{"formula": "ScNbOs2", "sg": "Fm-3m", "case": "(110) surface", "xc": "DFT-r2SCAN", "surface energy [J/m2]": 2.75}
{"formula": "tetragonal SrOsSi", "sg": "P4/nmm, no. 129", "case": "(001)-oriented surface", "xc": "DFT-PBE", "surface energy [J/m2]": 0.25}
{"formula": "orthorhombic ReOs", "sg": "Pmma, no. 51", "case": "(001)-oriented surface", "xc": "DFT-PBE", "surface energy [J/m2]": 3.00}
{"formula": "Cu3Au-type PtNi₃", "case": "(111)-oriented surface, 6.3 Å thin film", "xc": "DFT-PBEsol", "remark": "doubtful: it includes the strain energy of another functional's geometry", "surface energy [J/m2]": 2.16}
{"formula": "trigonal InAl₂", "sg": "P-3m1, no. 164", "case": "(10-10)-oriented surface, 15.9 Å thin film", "xc": "DFT-PBEsol", "surface energy [J/m2]": 0.44}
{"formula": "cubic AcIn₃", "sg": "Pm-3m, no. 221", "case": "(100)-oriented surface", "xc": "r²SCAN+rVV10", "surface energy [J/m2]": 0.88}
{"formula": "tetragonal CaPdH₂", "sg": "P4/mmm, no. 123", "case": "(101)-oriented surface", "xc": "r²SCAN+rVV10", "surface energy [J/m2]": 0.88}
{"formula": "Zr₂AlN MAX phase", "case": "(10-10)-oriented surface, 5.6 Å thin film", "xc": "DFT-PBEsol", "remark": "doubtful: it includes the strain energy of another functional's geometry", "surface energy [J/m2]": 2.30}